First-principles data

indium gallium arsenide (In2GaAs3) (C2/m, No. 12)
functional: PBEsol+D3(BJ)
density of states within about 0.4 eV of the Fermi level: 0.329 states/eV per atom

magnesium molybdenum fluoride (MgMoF6) (R-3, No. 148), neutral point defect Ar_i, simulation box of 32 atoms
functional: vdW-DF-cx
density of states within about 0.4 eV of the Fermi level: 0.484 states/eV per atom
spin polarisation near the Fermi level: 99.99 %
net spin moment of the cell: 8 μB
largest spin moment on one atom: 1.689 μB

eta-Ni3Ti
functional: HSE12s
density of states within about 0.4 eV of the Fermi level: 0.150 states/eV per atom

cobalt platinum nickel silicide (CoPtNi2Si4) (Fmm2, No. 42), ordering with I4mm symmetry, 100% of pairs unlike
functional: optB86b-vdW
density of states within about 0.4 eV of the Fermi level: 0.400 states/eV per atom

tantalum tungsten molybdenum selenide (TaW2MoSe8) (Cm, No. 8), neutral point defect Se_W (site 2 of 2), simulation box of 24 atoms
functional: r²SCAN+D3(BJ)
density of states within about 0.4 eV of the Fermi level: 0.204 states/eV per atom

T′-La2CuO4 (I4/mmm), Au substituting for Cu, 1 in 5
functional: rMS-RPBEl
density of states within about 0.4 eV of the Fermi level: 0.108 states/eV per atom

ScRuNiSi2 (I-4m2), neutral Si-on-Ni antisite, 25-atom cell
functional: r²SCAN+rVV10
density of states within about 0.4 eV of the Fermi level: 0.464 states/eV per atom

Rh9Co2Zn intermetallic (P4/mmm, No. 123), neutral point defect O_i, simulation box of 48 atoms
functional: r²SCAN+rVV10
density of states within about 0.4 eV of the Fermi level: 0.992 states/eV per atom
spin polarisation near the Fermi level: -24.19 %
largest spin moment on one atom: 2.277 μB

Sc5Ge3 (P63/mcm), W substituting for Sc (8-fold site), 1 in 20
functional: WC
density of states within about 0.4 eV of the Fermi level: 0.696 states/eV per atom

hafnium copper germanide (HfCuGe2) (P4/nmm, No. 129)
functional: r²SCAN+SOC
density of states within about 0.4 eV of the Fermi level: 0.348 states/eV per atom

C2GeSi5 (Pmm2)
functional: WC
density of states within about 0.4 eV of the Fermi level: 0.077 states/eV per atom

AuCuSn2 intermetallic (P1, No. 1)
functional: SG4
density of states within about 0.4 eV of the Fermi level: 0.376 states/eV per atom

Sn2Nb2S7Se (P3m1, No. 156)
functional: HSE06+D3(BJ)
density of states within about 0.4 eV of the Fermi level: 0.264 states/eV per atom

lanthanum iridium antimonide (La5Ir2Sb) (Fmmm, No. 69)
functional: r²SCAN+D3(BJ)-ATM
density of states within about 0.4 eV of the Fermi level: 0.847 states/eV per atom

CaZn2Al2 intermetallic (Cmme, No. 67)
functional: BEEF-vdW
density of states within about 0.4 eV of the Fermi level: 0.346 states/eV per atom

hafnium nickel germanide (HfNi6Ge6) (P6/mmm, No. 191)
functional: r²SCAN+SOC
density of states within about 0.4 eV of the Fermi level: 0.548 states/eV per atom

strontium iron rhodium arsenide (SrFeRhAs2) (F222, No. 22), F222 atomic arrangement
functional: r²SCAN-L
density of states within about 0.4 eV of the Fermi level: 0.500 states/eV per atom

SrCu3 intermetallic (R-3m, No. 166), point defect Ag_Cu (site 1 of 2), on 1 of 24 sublattice sites
functional: BEEF-vdW
density of states within about 0.4 eV of the Fermi level: 0.384 states/eV per atom

chromium sulfide (Cr5S8) (C2/m, No. 12), point defect Se_S (site 2 of 3), on 1 of 16 sublattice sites
functional: r²SCAN
remark: not the ground state
density of states within about 0.4 eV of the Fermi level: 0.281 states/eV per atom
spin polarisation near the Fermi level: 93.76 %
net spin moment of the cell: 28 μB
largest spin moment on one atom: 2.972 μB

RhPdZnAl intermetallic (P4mm, No. 99), point defect Fe_Rh, on 1 of 8 sublattice sites
functional: vdW-DF-cx
density of states within about 0.4 eV of the Fermi level: 0.312 states/eV per atom

TiHf2NbO8 (Pmm2), neutral O vacancy (site 5 of 8), 24-atom cell
functional: HSE06
density of states within about 0.4 eV of the Fermi level: 0.132 states/eV per atom

CaGa3Al (I4mm), Ge substituting for Al, 1 in 9
functional: optB88-vdW
density of states within about 0.4 eV of the Fermi level: 0.258 states/eV per atom

Mg3Pd2Ag3 (P-62m)
functional: PBEsol
density of states within about 0.4 eV of the Fermi level: 0.320 states/eV per atom

gold tin bismuth antimonide (Au6Sn2Bi3Sb) (Amm2, No. 38), uniaxial [001] strain of +0.8%
functional: vdW-DF2
density of states within about 0.4 eV of the Fermi level: 0.426 states/eV per atom

niobium tungsten carbide (Nb2W5C7) (P-6m2, No. 187), point defect N_C (site 2 of 4), doped with 3.57% nitrogen
functional: r²SCAN
density of states within about 0.4 eV of the Fermi level: 0.304 states/eV per atom

strontium indium oxide (Sr3InO) (Pm-3m, No. 221)
functional: r²SCAN
density of states within about 0.4 eV of the Fermi level: 0.636 states/eV per atom
shear modulus (Hill average): 20.28 GPa
Young's modulus (Hill average): 52.55 GPa
elastic constant C11: 54.27 GPa
elastic constant C12: 37.22 GPa
elastic constant C44: 35.73 GPa

tin lead telluride (SnPbTe2) (P-6m2, No. 187), 4/4 superlattice
functional: PBEsol
density of states within about 0.4 eV of the Fermi level: 0.185 states/eV per atom

manganese mercury selenide (MnHg3Se4) (P-43m, No. 215), non-spin-polarized
functional: LDA
density of states within about 0.4 eV of the Fermi level: 0.602 states/eV per atom
energy relative to the ferromagnetic start: 615.3 meV per Mn atom

LuSe2 (Pmmn)
functional: r²SCAN
density of states within about 0.4 eV of the Fermi level: 0.139 states/eV per atom

Ir2PtCoGe2Si6 (Pm, No. 6), -3% (001) biaxial strain
functional: MS-PBEl
density of states within about 0.4 eV of the Fermi level: 0.282 states/eV per atom

Y2CuAgSn intermetallic (Pm, No. 6)
functional: PBEsol
density of states within about 0.4 eV of the Fermi level: 0.671 states/eV per atom
highest zone-centre vibration of the computed cell: 195.5 cm⁻¹

Mg2In4Ga intermetallic (P1, No. 1), point defect Sn_In (site 8 of 8), on 1 of 16 sublattice sites
functional: r²SCAN
density of states within about 0.4 eV of the Fermi level: 0.381 states/eV per atom